Simulation summary

trigonal La6NiGe2S14 (No. 143) was studied in r²SCAN, where its total magnetic moment equals 2.00 μB per formula unit.

tetragonal NaLiBe2As2 (No. 129) was studied in r²SCAN, where its total magnetic moment equals 0.00 μB per formula unit.

Cs2RhCl2Br4 (I4/mmm) was studied in PBEsol+SOC (remark: another spin order may be lower), where its total magnetic moment equals 0.54 μB per formula unit.

Within r²SCAN, monoclinic Tl2PbZrS4 (No. 15) is found to have a total magnetic moment of 0.00 μB per formula unit.

Within r²SCAN, BaIn (Cmcm) is found to have a total magnetic moment of 0.00 μB per formula unit.

Within r²SCAN+rVV10, orthorhombic Ba3Ge2Se2 (No. 38) is found to have a total magnetic moment of 0.00 μB per formula unit.

Within r²SCAN, Sr4ScO5 (R-3m) is found to have a total magnetic moment of 0.45 μB per formula unit.

cubic PtGeS (No. 198) was studied in r²SCAN, where its total magnetic moment equals 0.00 μB per formula unit.

Y2O2Te (I4/mmm) was studied in r²SCAN, where its total magnetic moment equals 0.00 μB per formula unit.

Within GGA-PBEsol, lautite (CuAsS) (Pnma) is found to have a total magnetic moment of 0.00 μB per formula unit.

Within r²SCAN, cubic NbMn2Al (No. 225) is found to have a total magnetic moment of 4.23 μB per formula unit.

rhombohedral Sr3MnIrO6 (No. 167) was studied in PBE+U (remark: another spin order may be lower), where its total magnetic moment equals 4.00 μB per formula unit.

orthorhombic NdFe6Ga6 (No. 71) was studied in r²SCAN (remark: 4f moments left out), where its total magnetic moment equals 13.44 μB per formula unit.

Within r²SCAN+rVV10, tetragonal LaAlN (No. 129) is found to have a total magnetic moment of 0.00 μB per formula unit.

orthorhombic Y5NiSb2 (No. 62) was studied in r²SCAN+rVV10, where its total magnetic moment equals 1.1 μB per formula unit.

tetragonal KTl2F3 (No. 139) was studied in r²SCAN+rVV10, where its total magnetic moment equals 0.00 μB per formula unit.

MgZn4S5 (I-4m2) was studied in r²SCAN, where its total magnetic moment equals 0.00 μB per formula unit.

In4SbSe3 (I4/mmm) was studied in r²SCAN+rVV10, where its total magnetic moment equals 0.00 μB per formula unit.

Within HSE, CrAu2Pd (P4/mmm) (remark: other calculations of this phase find no net moment) is found to have a total magnetic moment of 4.40 μB per formula unit.

Within r²SCAN, orthorhombic Co2MnS4 (No. 74) is found to have a total magnetic moment of 1.00 μB per formula unit.

Within r²SCAN+rVV10, Ag24AuP7Te32 (P1) is found to have a total magnetic moment of 0.00 μB per formula unit.

triclinic Ba3SrSi8O8N8 (No. 1) was studied in HSE, where its total magnetic moment equals 0.00 μB per formula unit.

ilmenite-type CoMnO3 was studied in SCAN, where its total magnetic moment equals 0.00 μB per formula unit.

Within r²SCAN, trigonal In2Al5P7 (No. 143) is found to have a total magnetic moment of 0.00 μB per formula unit.

Within r²SCAN+rVV10, BaIr2GaAl (P4/nmm) is found to have a total magnetic moment of 0.00 μB per formula unit.

tetragonal YbRu2Si2 (No. 139) was studied in r²SCAN, where its total magnetic moment equals 0.00 μB per formula unit.

Within DFT-LDA, cubic CrIr3 (No. 221) is found to have a total magnetic moment of 1.01 μB per formula unit.

Within r²SCAN, ZrNiAl-type TbPdAl (remark: 4f moments left out) is found to have a total magnetic moment of 0.00 μB per formula unit.

Within rev-vdW-DF2, monoclinic Sn2CrTe6 (No. 12) (remark: another spin order may be lower) is found to have a total magnetic moment of 2.31 μB per formula unit.

trigonal Co8NiPt (No. 156) was studied in GGA-PBEsol (remark: another spin order may be lower), where its total magnetic moment equals 14.05 μB per formula unit.

monoclinic Cu2Cd2O5 (No. 13) was studied in r²SCAN, where its total magnetic moment equals 0.00 μB per formula unit.

Within r²SCAN, monoclinic RbNpN2 (No. 12) is found to have a total magnetic moment of 2.0 μB per formula unit.